Simulation summary

* NiFe$_{2}$Ti$_{3}$(PO$_{4}$)$_{6}$ (P1): HSE06 hybrid DFT highest Fe on-site moment magnitude within atom-centered spheres 3.57 Bohr magnetons, highest Ni on-site moment magnitude within atom-centered spheres 1.74 Bohr magnetons